Calculated properties

* Ca3Al2O6 in I4/mmm: r²SCAN highest mode slope 3.8 cm-1/GPa, highest mode Gruneisen parameter 0.73, least Gruneisen parameter of modes from 50 cm-1 0.55, bulk modulus 149 GPa
* NiAs-type titanium monoselenide in P6₃/mmc: r²SCAN highest mode slope 3.4 cm-1/GPa, highest mode Gruneisen parameter 0.89, least Gruneisen parameter of modes from 50 cm-1 0.89, bulk modulus 73 GPa
* BaNi₂Sn₂O₇ in I4/mmm: r2SCAN+U highest mode slope 8.2 cm-1/GPa, highest mode Gruneisen parameter 1.84, least Gruneisen parameter of modes from 50 cm-1 0.4, bulk modulus 165 GPa
* Sc₅TeSe₄ in Immm: r²SCAN highest mode slope 6.6 cm-1/GPa, highest mode Gruneisen parameter 1.90, least Gruneisen parameter of modes from 50 cm-1 -0.3, bulk modulus 82 GPa
* MgHg₄S₅ in I4̄m2: r2SCAN+rVV10 highest mode slope 11.6 cm-1/GPa, highest mode Gruneisen parameter 2.03, least Gruneisen parameter of modes from 50 cm-1 -1.8, bulk modulus 62 GPa
* Mg₃FeSi₂O₈ in Pmc2₁: r2SCAN+U highest mode slope 5.2 cm-1/GPa, highest mode Gruneisen parameter 0.70, least Gruneisen parameter of modes from 50 cm-1 0.11, bulk modulus 133 GPa [measured: Mg1.5Fe0.5SiO4 (alloy, wadsleyite, Imma): bulk modulus = 173 GPa (298 K, isothermal)]
* ZnPtF₆ in R3̄: r²SCAN highest mode slope 2.8 cm-1/GPa, highest mode Gruneisen parameter 0.18, least Gruneisen parameter of modes from 50 cm-1 -0.04, bulk modulus 39 GPa